Computed values

## mercuric bromide [P-3m1, trigonal]
HSE06+D3 results
conventional cell volume: 92.03 Å³
number of atoms in the cell: 3

## Al1 Ge1 Mo1 [F222, orthorhombic]
r2SCAN results
volume of the unit cell (24 atoms): 360.0 Å³
volume per atom: 15.00 Å³

## Al2ZrN2 [R-3m]
HSE06+D3(BJ) results
cell volume V (hexagonal axes, 15 atoms): 166.9 Å³
volume per atom: 11.13 Å³

## ordered Ga$_{0.75}$Al$_{0.25}$P$_{0.75}$Sb$_{0.25}$ [Pmm2, orthorhombic]
PET-OMAD-S (machine-learned potential) results
volume of the unit cell: 176.7 Å³
number of atoms in the cell: 8
volume per atom: 22.09 Å³

## cubic zirconium dioxide
PBEsol results
volume of the unit cell (Z = 4): 131.2 Å³

## double perovskite Ba$_2$CdReO$_6$
MACE-MPA-0 (machine-learned potential) results
volume of the conventional unit cell: 610.1 Å³
number of formula units Z: 4

## K1 Pt1 Tl1 [Pnma, orthorhombic]
r2SCAN results
volume of the unit cell (Z = 4): 361.3 Å³

## rubidium lithium molybdate [Pc, monoclinic]
r2SCAN results
conventional cell volume: 263.9 Å³
number of atoms in the cell: 14
volume per atom: 18.85 Å³

## Au2 K6 S3 Se1 [R3, rhombohedral]
PET-OMAD-S (machine-learned potential) results
volume of the conventional unit cell (hexagonal axes): 1138 Å³
number of formula units Z: 3

## silicon [Pm-3n, cubic]
MACE-MPA-0 (machine-learned potential) results
unit cell volume (8 atoms): 114.9 Å³

## C1 P4 Si2 [Aea2, orthorhombic]
r2SCAN results
volume of the unit cell: 588.9 Å³
number of atoms in the cell: 28

## Bi2 Ge1 S2 Te2 [Imm2, orthorhombic]
PET-OMat-S (machine-learned potential) results
unit cell volume (14 atoms): 436.6 Å³